{"formula": "Pb7Bi4Te11Se2", "sg": "P-1", "case": "temperature: 600, bands: hse06, carriers: electrons, doping: 19", "xc": "AMSET without the carriers' screening of phonons (r2SCAN's bands fitted to HSE06's, with spin-orbit coupling)", "polar optical phonon (POP) fraction of intrinsic electron scattering at 600 K [%]": 90, "Fröhlich scattering rate for electrons in the pristine material at 600 K [per ps]": 92.4, "thermoelectric power from AMSET for 10¹⁹ electrons/cm³ at 600 K [uV/K]": -304}